Calculated properties

Within PET-MAD-S 1.6 (machine-learned potential), Hg1 Pb3 Se2 Te2 (R3m, #160) is found to have a lowest zone-center optical phonon frequency (negative if imaginary) of 28.64 cm^-1.
Within r2SCAN, Fr$_{2}$RhF$_{5}$ (francium rhodium fluoride) (P4/mmm, #123) (-3% biaxial strain in the (001) plane, other dimensions held) is found to have a lowest zone-center optical phonon frequency (negative if imaginary) of 48.44 cm^-1.
Ca1 H1 Hg1 P1 (R$\bar{3}$m, #166) was studied in PBEsol, where its lowest zone-center optical phonon frequency (negative if imaginary) equals 50.60 cm^-1.
A15 Ti$_{3}$Pt was studied in PET-OMat-S (machine-learned potential), where its lowest zone-center optical phonon frequency (negative if imaginary) equals 113.5 cm^-1.
C3 Pb3 Si2 (Fmm2, #42) was studied in PBEsol, where its lowest zone-center optical phonon frequency (negative if imaginary) equals -152.0 cm^-1.
ScZr$_{2}$MgN (scandium zirconium magnesium nitride) (P4/mmm, #123) (+2.4% biaxial strain in the (001) plane, other dimensions held) was studied in r2SCAN, where its lowest zone-center optical phonon frequency (negative if imaginary) equals 173.8 cm^-1.
the Ni-Cu compound NiCu$_{4}$ (I4/m, #87) (+2.4% biaxial strain in the (001) plane, other dimensions held) was studied in EAM (force field), where its lowest zone-center optical phonon frequency (negative if imaginary) equals 142.1 cm^-1.
Within r2SCAN, Al6 As1 P2 Sb3 (P3m1, #156) (on the lattice of Ga6P2AsSb3) is found to have a lowest zone-center optical phonon frequency (negative if imaginary) of 38.75 cm^-1.
Cd2 Mg1 S2 Se1 (Imm2, #44) was studied in r2SCAN, where its lowest zone-center optical phonon frequency (negative if imaginary) equals 53.28 cm^-1, its orientation-averaged phonon thermal conductivity at 300 K equals 7.984 W/m·K and its mean κ$_{lat}$ of the monoisotopic crystal at T = 300 K equals 8.231 W/m·K.
the Ti-Au-Al compound TiAu$_{4}$Al (Cmmm, #65) was studied in MACE-MPA-0 (machine-learned potential), where its lowest zone-center optical phonon frequency (negative if imaginary) equals 41.48 cm^-1.
CdPtSn$_{2}$O$_{6}$ (cadmium platinum tin oxide) (Cmmm, #65) (+0.75% uniaxial strain along [001]) was studied in r2SCAN, where its lowest zone-center optical phonon frequency (negative if imaginary) equals 64.14 cm^-1.
As1 In4 N3 (P3m1, #156) was studied in PBEsol, where its lowest zone-center optical phonon frequency (negative if imaginary) equals 32.82 cm^-1.
the Ba-Zn-Ga-Al compound BaZnGa$_{2}$Al (I$\bar{4}$m2, #119) (+2% uniaxial strain along [001], other dimensions held) was studied in PET-MAD-S 1.6 (machine-learned potential), where its lowest zone-center optical phonon frequency (negative if imaginary) equals 63.89 cm^-1.
Ba2 C1 F2 N2 (P$\bar{3}$m1, #164) was studied in r2SCAN, where its lowest zone-center optical phonon frequency (negative if imaginary) equals 48.47 cm^-1.
Within PBEsol, Ge7 Si3 (R3m, #160) (+2.4% biaxial strain in the (11-20) plane, other dimensions held) is found to have a lowest zone-center optical phonon frequency (negative if imaginary) of 50.72 cm^-1.
Within PBEsol, Na2LiPSe4 (I-4) is found to have a lowest zone-center optical phonon frequency (negative if imaginary) of 34.85 cm^-1, a direction-averaged optical dielectric constant of 5.370 and a long-wavelength index of refraction (isotropic average) of 2.317.